First-principles data

Q: What does DFT-r2SCAN give for Nb₂V₂CoNi in Amm2, No. 38?
A: The 44 component of the elastic stiffness tensor in Voigt notation is 71.2 GPa, the 55 component of the elastic stiffness tensor in Voigt notation is 77.4 GPa and the 66 component of the elastic stiffness tensor in Voigt notation is 80.3 GPa.